Calculated properties

Crystal & Symmetry & System & Theory & Remark & Result & experiment \\
\hline
ScInAlN₃ & P3m1, trigonal & +1.2% uniaxial strain along [0001] & DFT-PBEsol & - & V/N 13 Å^3/atom & - \\
LiTl2RhBr6 & P-3m1 & - & r2SCAN+rVV10 & - & conduction-band density-of-states effective mass 2.7 m0; effective density of states in the conduction band at 300 K 1.1e+20 cm⁻³; energy distance from the lowest conduction band to the next 0.50 eV; effective mass of a hole (m*h) 2.1 m0; mdh* 5.7 m0; NV (300 K) 3.5e+20 cm⁻³ & - \\
C₂₈H₂₀Br₂HgN₈O₂ & P1̄, triclinic & - & r2SCAN+rVV10 & - & Br NQCC (absolute value) 181 MHz; highest zero-field quadrupole resonance frequency of the Br nuclei 97.6 MHz & - \\
Zr₃Zn₂ & P4₂/mnm, tetragonal & - & DFT-r2SCAN & - & plasma frequency ωp 2.15 eV; √⟨v_F²⟩ 1.94 ×10⁵ m/s; figure of merit ρ0λ 22.6 ×10⁻¹⁶ Ω m²; minimum plasma energy ħω_p 1.90 eV; Drude plasma energy (maximum over directions) 2.58 eV; resistivity–mean free path product along the best axis 16.2 ×10⁻¹⁶ Ω m² & - \\
α-germanium & - & substitutional As impurity (As_Ge) & DFT-HSE06 & further charges may be stable & E(1+/0) - E_VBM 0.77 eV; E_CBM - E(1+/0) 0.00 eV & Ge (Fd-3m): defect level below the conduction band 14.17 meV (for As, shallow donor); Ge (diamond, Fd-3m): defect level below the conduction band 0.013 eV (for As, donor) \\
Hf₂GaC & R3m, rhombohedral & - & DFT-r2SCAN & - & interband imaginary permittivity ε″ at 3 eV 12; interband imaginary permittivity ε″ at 5 eV 8.7 & - \\
LaTi₂Al₂₀ & Fd3̄m, cubic & - & PBE+D3 & - & magnetic moment 0.0 μ_B/atom & - \\
CaSeF₆ & R3̄, rhombohedral & electron transport & HSE06 with spin–orbit coupling & - & Seebeck coefficient S at T = 600 K and doping concentration 1e+18 cm⁻³ -794 μV K⁻¹; Seebeck coefficient S at T = 600 K and doping concentration 1e+19 cm⁻³ -595 μV K⁻¹; Seebeck coefficient S at T = 600 K and doping concentration 1e+20 cm⁻³ -397 μV K⁻¹; Seebeck coefficient S at T = 600 K and doping concentration 1e+21 cm⁻³ -202 μV K⁻¹ & - \\
Na₂UPuBr₈ & P2/m, monoclinic & - & r2SCAN+U & - & heat of formation -1.8 eV atom⁻¹ & - \\
Co₂NiCdN & P4/mmm, tetragonal & - & PET-OMat-S (machine-learned potential) & - & bulk elastic modulus 176 GPa & - \\
CaPdTeO6 & P-31c & electrons & HSE06 with spin–orbit coupling & - & highest power factor normalised by the relaxation time at 300 K 21 ×10¹⁰ W/(m K² s); highest power factor normalised by the relaxation time at 600 K 26 ×10¹⁰ W/(m K² s); highest power factor normalised by the relaxation time at 900 K 26 ×10¹⁰ W/(m K² s) & - \\
CuCo₂(PO₄)₂ & P1̄, triclinic & - & r2SCAN+U & without LO-TO splitting & top zone-centre optical mode 1088 cm^-1 & - \\